Simulation summary

According to the RPA on the bulk modulus (on r²SCAN's orbitals), Mo$_2$SbS$_2$ (P2$_1$/m, #11) has a bulk modulus in the random-phase approximation of 96.4 GPa.